Calculated properties

compound  space group  case  theory  remark  result
TcCa₂Na₃O₆  C2/m  -  r²SCAN  -  nearest neighbours (Tc–O) 1.96 Å; nearest neighbours (Ca–O) 2.32 Å; nearest neighbours (Na–O) 2.36 Å
LiGdMg₂  I4/mmm  -  WC  -  net magnetic moment 0.0 μB/atom
CdTlSeCl  P3m1  -  HSE06  -  calculated band gap 2.3 eV
NiSeO4  Cmcm  at 300 K  r2SCAN+U  -  cubic forces at classical thermal displacements percent of harmonic 14; four phonon percent of heat carrying phonons scattering 4; tunnelling percent of conductivity 2
Ga₂SeS₂  Imm2  -  r2SCANh  -  net magnetic moment 0.0 μB/atom
SnSr₂Ge₂  Cmmm  -  r²SCAN  -  unscreened plasma energy of free electrons 4.03 eV; least unscreened plasma energy over polarisations 3.53 eV; lowest plasmon 12.58 eV; plasmonic quality −ε1/ε2 at 633 nm 0.03; sunlight absorbed by an opaque piece 50 %; daylight through a 10 nm film 36 %
AlCdSbTe  R3m  V_Sb center, at the defect's most favorable μ limit  r2SCAN+rVV10 with HSE06 band edges  further charges may be stable  formation energy with Fermi level at valence band top (charge +3) 2.11 eV; formation energy with Fermi level at valence band top (charge +2) 2.58 eV; formation energy with Fermi level at valence band top (charge +1) 2.31 eV; formation energy with Fermi level at valence band top (charge 0) 2.81 eV; formation energy with Fermi level at valence band top (charge -1) 3.47 eV; formation energy with Fermi level at valence band top (charge -2) 4.53 eV
MoFe₂O₄  C2/m  temperature: 600 K  r2SCAN+U  -  cubic forces at classical thermal displacements percent of harmonic 26; four phonon percent of heat carrying phonons scattering 7; tunnelling percent of conductivity 7